DFT results

1. Cs2AgTaS4 (Fddd): r²SCAN calculated smallest direct gap 2.97 eV
2. Tl2CaO4 (Cmcm, no. 63): r²SCAN shifted to the HSE06 gap refractive index along the a axis at 589 nm 2.56, nb(589 nm) 2.58, refractive index along the c axis at 589 nm 2.80
3. tetragonal LaOF (P4/nmm, no. 129): HSE ion-clamped dielectric constant 3.20, index of refraction (n) 1.79, birefringence Δn 0.098, optical reflectivity at photon energies below Eg 0.080, electronic polarizability αe 4.89 Å³ per formula unit
4. Ba2PdAgAl6 (R-3m, no. 166): r²SCAN N(EF) 0.23 per eV per atom
5. Sr2RhPt3Zn4 (P-4m2): r²SCAN interband imaginary permittivity ε″ at 3 eV 11, interband imaginary permittivity ε″ at 5 eV 4.6
6. WSF4 (Pca21, no. 29): HSE calculated smallest direct gap 4.19 eV, bandgap calculated with spin–orbit coupling (SOC) 4.04 eV, calculated Eg^dir (with SOC) 4.04 eV
7. Ta2O5 (Pnma): AM05 calculated band-gap energy 2.59 eV [experiment: Ta2O5 (phase not stated): band gap = 4.2 eV (300 K)]
8. ScGaN2 (Pmc21, no. 26): HSE volume 12.8 Å³/atom
9. SnO (Pmn21), +1% biaxial strain in the (001) plane: r²SCAN+rVV10 lowest ω_opt(Γ) (< 0 if imaginary) 103.6 cm-1
10. NH4BeCl3 (P1, no. 1): r²SCAN+rVV10 ΔEf -1.04 eV atom⁻¹
11. La4N2Te2S (C2/m, no. 12), calculated at 300 K: r²SCAN+rVV10 frequency below which phonons contribute 50% of κL 55 cm-1, frequency below which phonons contribute 90% of κL 142 cm-1
12. CaIrCuSi2 (I-4m2): r²SCAN interband imaginary permittivity ε″ at 0.5 eV 48, interband imaginary permittivity ε″ at 0.75 eV 56, interband imaginary permittivity ε″ at 1 eV 39, interband imaginary permittivity ε″ at 1.25 eV 24, interband imaginary permittivity ε″ at 1.5 eV 16, interband imaginary permittivity ε″ at 2 eV 7.0
13. UTeS (Pnma, no. 62): r²SCAN U 6d partial density of states at the Fermi level per eV per U atom 0.012, U 5f partial density of states at the Fermi level per eV per U atom 0.37, Te 5s partial density of states at the Fermi level per eV per Te atom 0.00, Te 5p partial density of states at the Fermi level per eV per Te atom 0.022, S 3p partial density of states at the Fermi level per eV per S atom 0.011
14. Ca3Cu3(AsO4)4 (C2, no. 5): r²SCAN+U Weiss temperature -20 K
15. Ni(N2H5)2(SO4)2 (P-1), (010) surface, ending in H over O, from the bulk band edges: r²SCAN+U+rVV10 surface IP 6.56 eV
16. beta-Ga2O3 (C2/m), Zr on Ga's site next to interstitial O: HSE (remark: shallow levels aren't counted) maximum stable defect charge q 2 e, min. stable charge state -1 e
17. C20H22N2O10S2Zn (C2/m, no. 12): r²SCAN+rVV10 energy above the hull (EAH) 187 meV per atom, E_coh 4.85 eV atom⁻¹, crystallographic density Dx 1.76 g/cc
18. Rb3GdI4Br2 (C2, no. 5): r²SCAN+rVV10 Gd-projected spin moment magnitude from a calculation with spin-orbit coupling 6.95 μ_B, net spin magnetisation including spin-orbit coupling 6.98 μB per formula unit
19. Ba6PtO5 (C2/m, no. 12): r²SCAN conduction-band density-of-states effective mass 1.8 m₀, Nc at 300 K 5.8e+19 cm⁻³, E_CB2 − E_CB1 0.19 eV, hole effective mass mh* 1.0 m₀, m*_DOS,h 3.7 m₀, Nv at 300 K 1.8e+20 cm⁻³
20. Ca4MgPdSi2 (I4/mcm, no. 140): r²SCAN volume 23.5 Å³/atom
21. CrCl3 (C2/m): HSE calculated 1L band gap 4.09 eV
22. Ag4MgPd3O8 (C2/m): r²SCAN silver 4d occupation number per atom 9.7, band center ε_4d − EF of occupied Ag states -4.40 eV, palladium 4d occupation number per atom 8.1, band center ε_4d − EF of occupied Pd states -4.46 eV, oxygen 2p occupation number per atom 5.0, band center ε_2p − EF of occupied O states -4.97 eV
23. TmPaGe2O8 (I-4m2, no. 119): r²SCAN Ge–O nearest-neighbor distance 1.75 Å, Pa–O nearest-neighbor distance 2.23 Å, Tm–O nearest-neighbor distance 2.24 Å
24. AgF2 (Pbcn): r²SCAN+rVV10 band gap pressure coefficient 9.1 meV/GPa, calculated dE_g/d ln V -0.34 eV, calculated volume deformation potential of the minimum direct band gap -0.17 eV, volume scaling exponent of the magnetic moment -0.32, bulk modulus 36.9 GPa